Calculations on CaMgHg$_2$As$_2$ (P1) with MACE-MPA-0 (machine-learned potential) (remark: doubtful: the cell and its end members may not have kept one structure) yield an energy relative to the composition-weighted average of CaHgAs and MgHgAs in their C2/m forms of 67.46 meV per atom.